* monoclinic Ca$_2$Y$_2$HfSi$_3$O$_{13}$ [#11]: r2SCAN unit cell volume 499.0 Å³, number of atoms in the cell 42
* orthorhombic InBAsSb [#25]: PBE unit cell volume (4 atoms) 94.71 Å³
* NbMoSnC [P-3m1]: PBEsol unit cell volume (Z = 2) 119.8 Å³
* CoGe [P-62m]: r2SCAN unit cell volume (Z = 3) 81.00 Å³, volume per atom 13.50 Å³
* NaMgCd3P3 [Cm]: r2SCAN unit cell volume (16 atoms) 358.7 Å³, volume per atom 22.42 Å³
* orthorhombic AlOCl [#59]: PBE unit cell volume (Z = 2) 103.4 Å³
* BaSrRu2O6 [P4/mmm]: PBE unit cell volume 128.3 Å³, number of formula units Z 1
* trigonal Zr$_6$Sn$_{16}$TaMoO$_{48}$ [#162]: r2SCAN unit cell volume (Z = 1) 873.4 Å³
* Ba2MgGe2O7 [P-421m]: r²SCAN+rVV10 unit cell volume 386.4 Å³, number of atoms in the cell 24
* hexagonal Zr$_4$Re$_5$Tc$_3$ [#187]: r2SCAN unit cell volume (Z = 1) 206.9 Å³, volume per atom 17.24 Å³
* tetragonal CoMg$_2$In$_2$ [#123]: rVV10 unit cell volume 120.7 Å³, number of atoms in the cell 5
* Sn3Si2 [R-3m]: LDA unit cell volume (hexagonal axes) 815.4 Å³, number of formula units Z 6
* tetragonal Ir$_3$In [#139]: rev-vdW-DF2 unit cell volume (Z = 2) 124.8 Å³, volume per atom 15.61 Å³
* tetragonal Sc$_{15}$Zr$_{21}$B$_4$C$_{36}$ [#99]: r2SCAN unit cell volume (76 atoms) 972.0 Å³, volume per atom 12.79 Å³
* tetragonal LuLi$_4$ [#87]: r2SCAN unit cell volume (Z = 2) 218.8 Å³
* monoclinic Sn$_6$Se$_2$Te$_3$S [#5]: PBEsol unit cell volume (Z = 2) 677.7 Å³, volume per atom 28.24 Å³
* Rb2TlBiS3 [P-1]: r²SCAN+rVV10 unit cell volume (14 atoms) 451.8 Å³
* rhombohedral Na$_2$CdSnCl$_6$ [#146]: PET-MAD-S 1.6 (machine-learned potential) unit cell volume (hexagonal axes) 787.5 Å³, number of atoms in the cell 30
* LaCu3As2 [P-3m1]: r2SCAN unit cell volume 104.3 Å³, number of formula units Z 1, volume per atom 17.39 Å³
* tetragonal RbMgAs [#129]: PBEsol+D3 unit cell volume (6 atoms) 164.3 Å³
* Bi3RuO7 [C2221]: r2SCAN unit cell volume (44 atoms) 626.6 Å³
* rhombohedral KBiO$_3$ [#167]: MACE-MPA-0+D3(BJ) (machine-learned potential) unit cell volume (hexagonal axes) 458.9 Å³, number of formula units Z 6
* monoclinic Y$_2$Hf$_4$In$_3$N$_3$ [#15]: r2SCAN unit cell volume 863.0 Å³, number of formula units Z 4
* monoclinic SiGeO$_4$ [#5]: PBEsol unit cell volume 510.6 Å³, number of formula units Z 6
* monoclinic AgNbO$_3$ [#12]: PBEsol unit cell volume 570.0 Å³, number of formula units Z 8
* monoclinic Y$_4$AsSb$_2$Se [#10]: r2SCAN unit cell volume (8 atoms) 216.3 Å³, volume per atom 27.04 Å³
* cubic RuCoNiAl [#216]: PBEsol unit cell volume 189.7 Å³, number of formula units Z 4
* Hf2Nb2TiC5 [I4mm]: PBEsol unit cell volume 225.7 Å³, number of formula units Z 2
* orthorhombic Fe$_2$BiSbO$_8$ [#71]: r²SCAN+rVV10 (remark: not the ground state) unit cell volume 275.9 Å³, number of formula units Z 2
* BaSr2NiSi2O8 [P-3m1]: rigid-ion Morse (force field) unit cell volume 188.7 Å³, number of formula units Z 1
* hexagonal La$_3$NiBSe$_7$ [#173]: r2SCAN unit cell volume (24 atoms) 583.2 Å³, volume per atom 24.30 Å³
* orthorhombic CdZnSSe [#25]: PET-MAD-S 1.6 (machine-learned potential) unit cell volume 95.67 Å³, number of atoms in the cell 4